Fm-3m Ba2MgWO6(111) on R-3m Al4C3(0001) by r²SCAN+rVV10 with HSE06 band edges -> valence band offset of Ba$_2$MgWO$_6$ with respect to Al$_4$C$_3$ -2.35 eV, conduction band offset of Ba$_2$MgWO$_6$ with respect to Al$_4$C$_3$ -0.203 eV
Ca3LaNi2 in C2/m by r²SCAN+rVV10 -> second-order elastic constant C$_{46}$ -6.3 GPa
Pb$_2$In(PO$_4$)(P$_2$O$_7$) in P2$_1$/c, #14 by r²SCAN shifted to the HSE06 gap + spin-orbit coupling -> refractive index at 589 nm nearly normal to the ab plane 1.86, b-axis refractive index at 589 nm 1.86, principal refractive index at 589 nm (3° from a) 1.88
NaICl4 in C2/c by r²SCAN+rVV10 -> NN I–Cl separation 2.48 Å, NN Na–Cl separation 2.76 Å
CaSnN2 in I-42d by r2SCAN meta-GGA -> valence-band separation E$_{v1}$ − E$_{v2}$ 0.47 eV
Co4Si in I4/m, no spin by PBEsol+SOC -> calculated band gap 0.00 eV
vacancy-ordered double perovskite Rb$_2$TiBr$_6$ by r²SCAN+rVV10 -> bulk modulus B 18 GPa
ordered Sc$_{0.875}$Al$_{0.125}$N in Cmmm, #65 by DFT-LDA -> calculated band gap 0.00 eV
PH7ClF3 in P1 by r²SCAN+rVV10 -> shear modulus G 6 GPa, elastic modulus (E) 15 GPa
Np$_2$H$_2$BrCl$_3$ in Pm, #6 by HSE06 hybrid DFT -> calculated band gap 3.37 eV
La$_2$Ru in Pnma, #62 by r2SCAN meta-GGA -> worst-axis resistivity scaling figure of merit ρ$_0$ × λ 28.7 ×10⁻¹⁶ Ω m²
Mg$_4$Bi$_3$ in I$\bar{4}$3d, #220 by r²SCAN+rVV10 -> g(E$_F$) 0.63 per eV per atom